- V4W3Mo4 (C2/m): r2SCAN rigidity modulus 98.1 GPa, Young's modulus of elasticity 261 GPa, Poisson's ratio 0.33, crystal density 11.6 g/cm³, B 259 GPa, elastic anisotropy (universal index) 0.40
- SrTiP2O8 (C2/m): r2SCAN enthalpy of formation -2.95 eV per atom
- triclinic CdH2S2 (P-1): r2SCAN+rVV10 shifted to the HSE06 gap n (λ = 589 nm, E at 18° to b) 2.06, refractive index for 589 nm light polarised at an angle of 35° to the a-axis 2.08, principal refractive index at 589 nm (axis inclined 20° to c) 2.12
- rhombohedral BiO3Tl (R3c): r2SCANh enthalpy of formation -0.96 eV per atom
- shandite-type Rh3S2Tl2: r2SCAN bulk modulus K 94 GPa
- tetragonal CoFe2Mn (P4/mmm), ε_[001] = +0.75%, uniaxial: PBEsol theoretical band gap Eg 0.00 eV
- triclinic ordered Ga1.5Al0.5O3 (P-1), Ga 2p core-level photoemission, reference: gallium, in space group 64: r2SCAN binding energy with respect to the top of the valence band 1115.54 eV, core-electron binding energy shift (ΔCEBE) -0.86 eV, core-level shift excluding final-state screening -3.13 eV, core-hole screening contribution to the binding energy shift 2.27 eV
- Pd3P2S8 (P-3m1), on the r2SCAN+rVV10 structure: evGW0 theoretical direct band gap 2.93 eV
- cubic TiV2 (Fd-3m): PET-OMat-S (machine-learned potential) lowest zone-center optical phonon frequency (negative if imaginary) 51.78 cm^-1
- cubic Eu (europium) (Im-3m): PBEsol longitudinal acoustic velocity (vL) 2.09 km/s, shear sound velocity 1.20 km/s, Debye temperature 110 K [experiment: Eu (bcc, Im-3m): Debye temperature 127 K]
- orthorhombic SrGe (strontium monogermanide) (Pnma): r2SCAN density of electronic states at εF 0.23 per eV per atom
- orthorhombic BLiO4Zn2 (Pmn2_1): r2SCAN crystal density 4.64 g/cm³, atomization energy per atom 4.81 eV per atom
- Na2Ca(SO4)2 (C2/c), electrons: r2SCAN + SOC highest power factor normalised by the relaxation time at room temperature 3.1 ×10¹⁰ W/(m K² s), highest power factor normalised by the relaxation time at 600 K 8.5 ×10¹⁰ W/(m K² s), highest power factor normalised by the relaxation time at 900 K 15 ×10¹⁰ W/(m K² s)
- buckhornite (AuBiPb2S3Te2), at 300 kelvin: r2SCAN+rVV10 frequency below which phonons contribute 50% of κL in 100 nm grains 48 cm^-1, frequency below which phonons contribute 90% of κL in 100 nm grains 150 cm^-1
- monoclinic BiCs3Pm2Se6 (C2/m): r2SCAN+rVV10 (remark: 4f levels left out) theoretical band gap Eg 2.49 eV
- cubic Ag7Se (Fm-3m): r2SCAN colour parameter L* 87, colour parameter a* 5, b* (CIELAB color) 9, metric chroma C*ab 10
- YAuAgAl (F-43m): PBEsol (remark: without LO-TO splitting) highest-frequency Γ mode without LO–TO splitting 201 cm^-1
- orthorhombic AsBa2Li4P3 (Amm2): LDA mixing energy relative to Li2BaAs2 and Li2BaP2 in the I4/mmm structure 5.013 meV atom⁻¹
- δ-NbN (100)/cubic RbAu (110) interface: r2SCAN+rVV10 minimum interfacial distance 2.88 Å, interfacial dipole shift 0.556 eV
- rhombohedral GaSe2V (R-3m): AM05 (remark: doubtful: it includes the strain energy of another functional's geometry) enthalpy of formation -0.45 eV per atom
- orthorhombic GeSnTb (Cmcm), neutral Tb-site vacancy, terbium-rich environment: r2SCAN E_f 4.30 eV
- monoclinic CaCuO12P4 (C2/c): r2SCAN+U Ca-site Vzz 2.94 ×10²¹ V/m², η of the EFG at Ca 0.99, magnitude of the Ca quadrupole coupling constant 2.90 MHz, highest nuclear quadrupole resonance frequency of calcium 0.555 MHz, Cu-site Vzz 27.6 ×10²¹ V/m², η of the EFG at Cu 0.28
- trigonal CoCu2Pt2 (P-3m1), ε_[0001] = +1.2%, uniaxial: EAM (force field) E_strain 0.998 meV atom⁻¹, applied uniaxial stress (σ > 0 for tension) 2.096 GPa
- ScAlPAs (P-4m2): LDA theoretical smallest direct gap 1.138 eV